| Crystal | Space group | System | Theory | Average volume per atom [Å³/atom] |
|---|---|---|---|---|
| Bi3In2Ga3O12 | No. 230 | - | r2SCAN | 13.2 |
| Sc2Ge | No. 164 | - | rVV10 | 25.1 |
| BaHf2O5 | No. 70 | - | r2SCAN | 14.4 |
| Ba2Ca2As2O | No. 139 | - | r2SCAN+rVV10 | 26.6 |
| Ba3NTe | No. 63 | - | PBEsol | 34.0 |
| ScZrIrPd | F-43m | - | r2SCAN | 17.7 |
| Cu4TiSe4 | No. 121 | - | LDA | 18.7 |
| La2ZrTe5 | No. 62 | - | r2SCAN+rVV10 | 30.8 |
| Li4GdSbO6 | No. 5 | - | r2SCAN | 11.0 |
| Ca2Al2Ga2SnGe | No. 35 | 2/2 superlattice | PET-OMAD-S (machine-learned potential) | 20.3 |
| V7Ir | No. 139 | - | HSE06 | 13.0 |
| HfSe | I41md | - | PBEsol | 18.8 |
| CaNiCuSi2 | I-4m2 | - | r2SCAN | 15.6 |
| CaLaYAg | No. 99 | - | r2SCAN | 31.5 |
| TlCuPuSe3 | No. 63 | - | r2SCAN+rVV10 | 25.6 |
| RhCuAl2 | No. 225 | - | optB88-vdW | 13.7 |
| Zr2RuPt3Si4 | P-4m2 | - | PET-OMAD-S (machine-learned potential) | 15.7 |
| CuTa2Se5 | Cmcm | no spin | r2SCAN+rVV10 | 22.6 |
| NaLiV2S4 | P-3m1 | - | HSE06 | 15.0 |
| RuIr8 | I4/mmm | +1.5% uniaxial strain along [100] | PBEsol | 14.1 |
| CsTlPb2Cl6 | R3 | - | AM05 | 34.9 |
| Co3AuO6 | No. 14 | - | r2SCAN+U | 10.2 |
| K5AgO2Se | No. 123 | -2% strain applied along the [001] axis | HSE06 | 28.5 |
| Sr2PtSb2 | C2/m | - | r2SCAN+rVV10 | 29.3 |